Computed values

Calculations on Te₁₆SeO₄₇ (C2, No. 5) with r²SCANh yield a cell volume (128 atoms) of 1498 Å³.

With r2SCAN meta-GGA, we obtain for Zr2Co2Cu (P4/mbm) a cell volume of 153.4 Å³ and a number of formula units Z of 2.

Calculations on NaAlSTe (Pmm2, No. 25) with MACE-MPA-0 (machine-learned potential) yield a unit cell volume (Z = 1) of 115.3 Å³.

With GGA-PBE, we obtain for Ni₂Ga₂Sn (P3̄m1, No. 164) a volume of the unit cell of 79.35 Å³ and a number of atoms in the cell of 5.

With HISS, we obtain for In₂SnPb (F222, No. 22) a volume of the unit cell of 444.4 Å³ and a number of atoms in the cell of 16.

Calculations on indium monoselenide (C2/m, No. 12) with rVV10 yield a unit cell volume (8 atoms) of 247.3 Å³ and a volume per atom of 30.91 Å³.

Calculations on In₂BrI (Amm2, No. 38) with PET-OMat-S (machine-learned potential) yield a volume of the conventional unit cell of 295.2 Å³ and a number of formula units Z of 2.

Calculations on cubic Laves phase ytterbium dialuminide with r²SCANh yield a cell volume V of 487.9 Å³ and a number of formula units Z of 8.

Calculations on In₆AlAs₄Sb₃ (R3m, No. 160) with GGA-PBEsol yield a cell volume (hexagonal axes, 42 atoms) of 1287 Å³.

With r2SCAN meta-GGA, we obtain for KClO2 (Cmcm) a volume of the conventional unit cell (Z = 4) of 285.6 Å³ and a volume per atom of 17.85 Å³.

With PBEsol+D3(BJ), we obtain for Zn₃NCl₂I (Pm, No. 6) a unit cell volume (7 atoms) of 142.3 Å³ and a volume per atom of 20.33 Å³.

Calculations on V₃W₆Mo₂ (C2/m, No. 12) with r2SCAN meta-GGA yield a unit-cell volume of 332.9 Å³, a number of formula units Z of 2 and a volume per atom of 15.13 Å³.

Calculations on Zn₈PdPt (P4/m, No. 83) with r2SCAN meta-GGA yield a unit cell volume of 139.3 Å³ and a number of formula units Z of 1.

Calculations on Cs₂RbF₃ (I4/mmm, No. 139) with GGA-PBEsol yield a unit-cell volume of 299.7 Å³ and a number of formula units Z of 2.

With r²SCAN+rVV10, we obtain for Pt₂Bi₅ (C2/c, No. 15) a cell volume V of 755.2 Å³ and a number of formula units Z of 4.

With r2SCAN meta-GGA, we obtain for Nb12PtZn3 (Pmmm) a unit-cell volume (Z = 1) of 273.9 Å³ and a volume per atom of 17.12 Å³.

With GGA-PBEsol, we obtain for LiMgPt₄ (P6̄, No. 174) a volume of the conventional unit cell of 87.68 Å³ and a number of formula units Z of 1.

With r²SCANh, we obtain for CeRhAs (Pnma, No. 62) a cell volume (12 atoms) of 253.7 Å³.

With r2SCAN meta-GGA, we obtain for GaAlSe3 (Cc) a conventional cell volume of 507.5 Å³ and a number of formula units Z of 4.

With GGA-PBEsol, we obtain for Sc₂Mo₂C₃ (C2/m, No. 12) a unit-cell volume (14 atoms) of 177.7 Å³.

With vdW-DF2, we obtain for Zr3TiP2Se4 (Pm) a cell volume V of 239.0 Å³ and a number of formula units Z of 1.

With GGA-PBEsol, we obtain for anatase-type zirconia a unit-cell volume of 169.1 Å³, a number of formula units Z of 4 and a volume per atom of 14.09 Å³.

With r²SCAN+D3(BJ)-ATM, we obtain for Ge₃Ga₃Sb₃Se₂S (P31m, No. 157) a cell volume (Z = 1) of 324.1 Å³ and a volume per atom of 27.01 Å³.

With MACE-MPA-0 (machine-learned potential), we obtain for In₄P₂AsSb (R3m, No. 160) a unit cell volume (hexagonal axes) of 709.9 Å³ and a number of atoms in the cell of 24.